Computed values

Compound	Symmetry	Method	Remark	Result
CaAgZn₅	Pnma	r2SCAN meta-GGA	-	electrons per atom (filled shells, Ag 4d) 9.9; band centre from the Fermi level (filled shells, Ag 4d) -5.05 eV; electrons per atom (filled shells, Zn 3d) 10; band centre from the Fermi level (filled shells, Zn 3d) -7.64 eV
amorphous ZnGaInOx (Zn:Ga:In = 79:13:8)	-	r2SCAN+rVV10	a learned potential made the glass; this method failed its lab check; its conductivities tend to be low	Allen-Feldman thermal conductivity (100 K) 0.468 W/(m K); Allen-Feldman thermal conductivity (150 K) 0.591 W/(m K); Allen-Feldman thermal conductivity (200 K) 0.671 W/(m K); Allen-Feldman thermal conductivity (250 K) 0.724 W/(m K); Allen-Feldman thermal conductivity (400 K) 0.803 W/(m K); Allen-Feldman thermal conductivity (500 K) 0.826 W/(m K)